Q: What does HSE06+D3 give for trigonal InSiS3 (P-31m, #162) ((0001) in-plane biaxial strain of -0.5%) (remark: without LO-TO splitting)?
A: The highest zone-center phonon frequency is 607 cm⁻¹.

Task: estimate the r²SCAN+U+rVV10 result for monoclinic TiGe2F8 (C2/m, #12) (remark: elastically unstable).
Answer: density 3.67 g/cm³

Q: What does r²SCAN+rVV10 and r²SCAN give for rhombohedral AgSbSeS (R3m, #160)?
A: The electron Frohlich coupling is 1.36, the electron polaron binding is 38 meV, the electron polaron mass is 2.6 m_e and the mean longitudinal polar phonon is 28 meV.

Task: estimate the DFT-PBEsol result for monoclinic Au3CuV2 (Pm, #6).
Answer: density of states within about 0.4 eV of the Fermi level 1.032 states/eV per atom, spin polarisation near the Fermi level 46.73 %, largest spin moment on one atom 1.506 μB and energy of mixing from VAu2 and VCu2 in the Cmcm structure 7.077 meV/atom

Task: estimate the DFT (r2SCAN) result for NbPd4 (I4/m).
Answer: formation energy -0.37 eV per atom

Task: estimate the DFT (r2SCAN) result for ScHf2Si2 (P4/mbm).
Answer: mean Bader basin volume (Sc) 11.7 Å³, mean Bader basin volume (Hf) 17.2 Å³ and mean Bader basin volume (Si) 22.5 Å³

Task: estimate the DFT (r2SCAN) result for tetragonal AgZrLa2 (P4/mmm, #123).
Answer: states at the Fermi level 0.93 per eV per atom

Task: estimate the DFT (r2SCAN) result for cubic Co7Mn9 (Pm-3m, #221).
Answer: plasma frequency 3.47 eV, rms Fermi velocity 2.98 ×10⁵ m/s, resistivity times mean free path 13.4 ×10⁻¹⁶ Ω m² and spin polarisation of current 79 %

Task: estimate the DFT (r2SCAN) result for tetragonal AlZnIr2Mn2Ti2 (P-4m2, #115).
Answer: mean Bader charge (Ti) 1.38 e, mean Bader charge (Mn) 0.27 e, mean Bader charge (Ir) -2.54 e, mean Bader charge (Zn) 0.05 e and mean Bader charge (Al) 1.71 e

Q: What does DFT (r2SCAN) give for hexagonal PdCeP (P6_3/mmc, #194)?
A: The permittivity at 633 nm (ε1) is 7.6 and the permittivity at 633 nm (ε2) is 20.

Task: estimate the DFT (r2SCAN) result for monoclinic AlGa3N4 (Pm, #6) (T = 600 K).
Answer: cubic forces at classical thermal displacements percent of harmonic 19, four phonon percent of heat carrying phonons scattering 7 and tunnelling percent of conductivity 0.00

Q: What does DFT (r2SCAN) give for tetragonal S12A7 (I-4, #82)?
A: The mean electronic permittivity is 2.70.

Q: What does r²SCAN shifted to the HSE06 gap give for monoclinic OsGd2NaO6 (P2_1/c, #14)?
A: The calculated onset above band gap is 0.09 eV, the onset of direct absorption at 10 per μm is 3.15 eV, the direct absorption at 589 nm is 0.00 per μm and the efficiency of an ideal solar cell 0.5 μm thick by direct absorption is 6.9 %.

Q: What does EAM (force field) give for orthorhombic Ni2Pt2CoFe3 (Pmmm, #47)?
A: The bulk modulus is 179 GPa.

Task: estimate the r²SCAN+rVV10 result for triclinic C13H15NO3 (P-1, #2).
Answer: electron mass (at 22° from the normal to the ac plane) 22 m_e and electron mass (at 4° from c) 40 m_e

Task: estimate the r²SCAN+rVV10 with HSE06 band edges result for Mg_K in tetragonal Mg2K2AsP (P4mm, #99) (site 1b, x/a = 0.5, y/b = 0.5, z/c = 0.28).
Answer: emission width at 300 K (hole capture at charge 0) 0.38 eV

Task: estimate the r²SCAN+rVV10 result for monoclinic Pu2Br2Cl3 (C2/m, #12).
Answer: effective density of valence states at 300 K 1.5e+21 per cm³, distance to the next valence band of its spin 0.00 eV and distance to the valence top of the other spin 2.83 eV

Q: What does r²SCAN+rVV10 give for Fm-3m TaC(100) on P212121 BeO2H2(001) (remark: this method failed a lab check: work of separation)?
A: The work of separation is 0.86 J/m².

Q: What does DFT (r2SCAN) give for orthorhombic FeMnZr(110) (Imma, #74)?
A: The work function is 3.67 eV.

Q: What does DFT (r2SCAN) give for hexagonal GaTi2Zr2C3 (P6_3/mmc, #194)?
A: The interband ε2 (0.5 eV) is 33, the interband ε2 (0.75 eV) is 31, the interband ε2 (1 eV) is 28, the interband ε2 (1.25 eV) is 25, the interband ε2 (1.5 eV) is 23 and the interband ε2 (2 eV) is 17.

Experimentally, LuVO4 (I41/amd) has a density of 6.23 g/cm³ (zircon type).
Task: estimate the DFT (r2SCAN) result for zircon-type LuVO4 (I41/amd).
Answer: density 6.30 g/cm³, energy above competing phases -195 meV/atom and cohesive energy 6.64 eV/atom

Task: estimate the r²SCAN+D3(BJ) result for DySBr (Pmmn).
Answer: formation energy -2.40 eV per atom

Q: What does PET-OMat-S (machine-learned potential) give for hexagonal CuHf4N2S (P-6m2, #187)?
A: The lowest optical phonon at the zone centre (negative if imaginary) is 57.29 cm⁻¹.

Task: estimate the DFT (r2SCAN) result for cubic Ni2MnMg3 (Fd-3m, #227).
Answer: net magnetic moment 0.65 μB per atom